First-principles data

| Formula | Symmetry | Theory | Remark | Result |
|---|---|---|---|---|
| orthorhombic Li$_{2}$CdGeSe$_{2}$S$_{2}$ | Pmn2$_{1}$ | HSE06+D3 | - | unit cell volume 348.2 Å³; number of formula units Z 2; volume per atom 21.76 Å³ |
| orthorhombic NpPt | Cmcm | r²SCAN | - | unit cell volume (8 atoms) 186.2 Å³; volume per atom 23.28 Å³ |
| Gd2MnCo2 | Immm | r²SCAN | not the ground state | unit cell volume (Z = 2) 188.5 Å³; volume per atom 18.85 Å³ |
| orthorhombic Hf$_{2}$ZrAlC$_{4}$ | Pmmm | HSE | - | unit cell volume 96.77 Å³; number of formula units Z 1 |